Task: estimate the GGA-PBEsol result for Ag2GeSe2Te (Imm2).
Answer: incompressibility 54 GPa

Task: estimate the r2SCAN+U result for SrMn2F6 (No. 162).
Answer: incompressibility 66 GPa